IrRh<sub>4</sub>Ca<sub>2</sub>B<sub>4</sub> [Fmmm, No. 69] was studied in r2SCAN, where its energy above hull equals 6 meV/atom, its cohesive energy equals 5.97 eV/atom, its states at Fermi level equals 0.36 per eV per atom, its unenhanced Sommerfeld coefficient equals 9.2 mJ/(mol K²), its density equals 8.06 g/cm³ and its formation energy with spin-orbit coupling equals -0.705 eV/atom. Within r2SCAN, Al<sub>3</sub>CuSc<sub>2</sub> [P6<sub>3</sub>/mmc, No. 194] is found to have an energy above hull of 6 meV/atom, a cohesive energy of 4.30 eV/atom, a states at Fermi level of 0.64 per eV per atom, an unenhanced Sommerfeld coefficient of 9.06 mJ/(mol K²) and a density of 3.81 g/cm³. Within r2SCAN, Pt<sub>3</sub>ZrSi<sub>2</sub> [C2/m, No. 12] is found to have an energy above hull of 70 meV/atom, a cohesive energy of 6.28 eV/atom, a states at Fermi level of 0.27 per eV per atom, an unenhanced Sommerfeld coefficient of 3.84 mJ/(mol K²), a density of 12.63 g/cm³ and a formation energy with spin-orbit coupling of -0.910 eV/atom. Within r2SCAN, TiZr<sub>5</sub> [Amm2, No. 38] is found to have an energy above hull of 47 meV/atom, a cohesive energy of 5.48 eV/atom, a states at Fermi level of 0.80 per eV per atom, an unenhanced Sommerfeld coefficient of 11.28 mJ/(mol K²) and a density of 6.20 g/cm³. IrMnYGe<sub>2</sub> [I-4m2, No. 119] was studied in r2SCAN, where its energy above hull equals 0.0 meV/atom, its cohesive energy equals 5.21 eV/atom, its states at Fermi level equals 0.33 per eV per atom, its unenhanced Sommerfeld coefficient equals 3.90 mJ/(mol K²), its density equals 9.14 g/cm³ and its formation energy with spin-orbit coupling equals -0.758 eV/atom. Within r2SCAN, PdYP [P6<sub>3</sub>/mmc, No. 194] is found to have an energy above hull of 6 meV/atom, a cohesive energy of 5.25 eV/atom, a states at Fermi level of 0.33 per eV per atom, an unenhanced Sommerfeld coefficient of 2.34 mJ/(mol K²) and a density of 6.66 g/cm³. AuLaAs [Cm, No. 8] was studied in r2SCAN, where its energy above hull equals 110 meV/atom, its cohesive energy equals 4.52 eV/atom, its states at Fermi level equals 0.46 per eV per atom, its unenhanced Sommerfeld coefficient equals 3.24 mJ/(mol K²), its density equals 9.37 g/cm³ and its formation energy with spin-orbit coupling equals -1.133 eV/atom. Th2ScB6C3 [P6/mmm] was studied in r2SCAN, where its energy above hull equals 0.0 meV/atom, its cohesive energy equals 7.00 eV/atom, its states at Fermi level equals 0.23 per eV per atom, its unenhanced Sommerfeld coefficient equals 6.4 mJ/(mol K²), its density equals 7.43 g/cm³ and its formation energy with spin-orbit coupling equals -0.668 eV/atom. Within r2SCAN, TiCaGe<sub>3</sub> [P6<sub>3</sub>/mmc, No. 194] is found to have an energy above hull of 94 meV/atom, a cohesive energy of 4.19 eV/atom, a states at Fermi level of 0.45 per eV per atom, an unenhanced Sommerfeld coefficient of 5.30 mJ/(mol K²) and a density of 5.08 g/cm³. HgAuCs [Pmma, No. 51] was studied in r2SCAN, where its energy above hull equals 21 meV/atom, its cohesive energy equals 1.83 eV/atom, its states at Fermi level equals 0.28 per eV per atom, its unenhanced Sommerfeld coefficient equals 2.01 mJ/(mol K²), its density equals 7.86 g/cm³ and its formation energy with spin-orbit coupling equals -0.289 eV/atom. Within r2SCAN+rVV10, GeSb<sub>4</sub>Se<sub>4</sub> [P-3m1, No. 164] is found to have an energy above hull of 36 meV/atom, a cohesive energy of 3.07 eV/atom, a states at Fermi level of 0.014 per eV per atom, an unenhanced Sommerfeld coefficient of 0.27 mJ/(mol K²), a density of 5.94 g/cm³ and a formation energy with spin-orbit coupling of -0.174 eV/atom. GaCuY<sub>4</sub> [C2/c, No. 15] was studied in r2SCAN, where its energy above hull equals 93 meV/atom, its cohesive energy equals 4.13 eV/atom, its states at Fermi level equals 0.76 per eV per atom, its unenhanced Sommerfeld coefficient equals 10.80 mJ/(mol K²) and its density equals 5.06 g/cm³.